According to r²SCAN, Li4UO3NF in #8 has a net moment of 0.00 μB/formula unit.
At the r²SCAN+rVV10 level, Zr2SnO6 in #7 shows a magnetic moment of 0.00 μB per formula unit.